DFT results

Crystal & Symmetry & Theory & Remark & Magnetic moment [μB per formula unit] \\
\hline
ZnIBr$_3$ & Fddd, no. 70 & r²SCAN+rVV10 & - & 0.00 \\
NaCdSb & P6$_3$/mmc, no. 194 & HSEsol & - & 0.00 \\
NdOCl & P4/nmm & r2SCAN & 4f moments left out & 0.00 \\
Mg$_2$Zn$_3$Si & P6$_3$/mmc, no. 194 & r2SCAN & - & 0.00 \\
Cs$_2$Li$_2$PaTe$_4$ & C2/m, no. 12 & r²SCAN+rVV10 & - & 0.00 \\
SnVO$_2$ & Cmcm, no. 63 & r²SCAN+U+rVV10 & the magnetic order is undecided & 0.00 \\
orthorhombic gadolinium scandium oxide & - & PBE & other calculations of this phase find no net moment & 7.0 \\
TaIr & P4/mmm & r2SCAN & - & 0.00 \\
Sr$_2$Bi$_2$Fe$_4$O$_{11}$ & Amm2, no. 38 & r2SCAN & - & 0.00 \\
Mn$_6$GaAgN$_2$ & Fm$\bar{3}$m, no. 225 & PBE & another spin order may be lower & 8.12 \\
NaZnP & Pnma, no. 62 & HSE06 & - & 0.00 \\
MnPd$_5$S & P4/mmm, no. 123 & r2SCAN & - & 0.00 \\